Simulation summary

rhombohedral Sn3Ge2CPb2 (space group R3m, #160) / DFT (r2SCAN) / unit cell volume (hexagonal axes): 696.2 Å³ / number of formula units Z: 3
tetragonal NdTe2 (space group P4/nmm, #129) / vdW-DF3-opt2 / conventional cell volume (Z = 2): 182.0 Å³
tetragonal TiWN (space group I41md, #109) / DFT (r2SCAN) / unit cell volume: 142.7 Å³ / number of atoms in the cell: 12
Zr2CN (space group C2/m) / DFT (LDA) / unit-cell volume (24 atoms): 290.0 Å³
hexagonal Ba3SrTa2O9 (space group P63/m, #176) / DFT (PBEsol) / volume of the unit cell: 489.2 Å³ / number of atoms in the cell: 30
orthorhombic Ba2CaPbTi4O12 (space group Fmm2, #42) / DFT (r2SCAN) / unit cell volume: 1002 Å³ / number of atoms in the cell: 80
orthorhombic SrSnS3 (space group Pnma, #62) / DFT (PBE) / cell volume: 489.3 Å³ / number of formula units Z: 4 / volume per atom: 24.46 Å³
Ag4InGa2 (space group Cmmm) / DFT (r2SCAN) / volume of the unit cell: 261.7 Å³ / number of atoms in the cell: 14
YZnGa (space group Imm2) / DFT (r2SCAN) / unit cell volume (12 atoms): 240.7 Å³ / volume per atom: 20.06 Å³
trigonal InAlPAs (space group P3m1, #156) / PBE+D3 / volume of the conventional unit cell: 98.19 Å³ / number of atoms in the cell: 4
monoclinic Li2Mn3Si3O10 (space group C2/c, #15) / hybrid DFT (HSE06) / volume of the unit cell (Z = 4): 808.6 Å³ / volume per atom: 11.23 Å³
tetragonal TiSiSb (space group P4/nmm, #129) / PET-OMAD-S (machine-learned potential) / unit-cell volume (6 atoms): 105.0 Å³
orthorhombic HfAgPtPd (space group Pmmm, #47) / SevenNet-l3i5 (machine-learned potential) (remark: doubtful: it relaxed to a cell whose proportions differ from the given one's by over 8%) / volume of the unit cell (Z = 1): 68.20 Å³ / volume per atom: 17.05 Å³
hexagonal InLuZn (space group P-62m, #189) / DFT (r2SCAN) / cell volume V (9 atoms): 189.3 Å³
trigonal Cs3As2Br9 (space group P-3m1, #164) / r2SCAN+rVV10 / volume of the conventional unit cell (14 atoms): 472.4 Å³ / volume per atom: 33.74 Å³
tetragonal Zn3S2Te (space group I-4m2, #119) / PET-OMat-S (machine-learned potential) / conventional cell volume: 277.5 Å³ / number of formula units Z: 2 / volume per atom: 23.12 Å³
RuCd2 (space group I4/mcm) / r2SCAN+D3(BJ) / volume of the conventional unit cell (12 atoms): 225.4 Å³
Cs2SnI6 (space group Fm-3m) / r2SCANh / cell volume V (36 atoms): 1653 Å³
orthorhombic AlB7N7P (space group Imm2, #44) / PBE+D3(BJ) / conventional cell volume: 327.8 Å³ / number of atoms in the cell: 32
tetragonal Mn3Pd5CuPb (space group P4/mmm, #123) / DFT (r2SCAN) / unit-cell volume (20 atoms): 306.8 Å³
trigonal Pb2In2S3Po2 (space group P-3m1, #164) / DFT (LDA) / cell volume: 240.4 Å³ / number of atoms in the cell: 9 / volume per atom: 26.71 Å³
trigonal SnMgTe2 (space group P3m1, #156) / DFT (LDA) / unit-cell volume: 258.7 Å³ / number of formula units Z: 2
tetragonal Zr5Rh4Cu (space group P4/mmm, #123) / PET-OMAD-S (machine-learned potential) / volume of the unit cell: 171.1 Å³ / number of atoms in the cell: 10 / volume per atom: 17.11 Å³
orthorhombic AgCuZrSe3 (space group Pmma, #51) / DFT (r2SCAN) / conventional cell volume (12 atoms): 270.0 Å³ / volume per atom: 22.50 Å³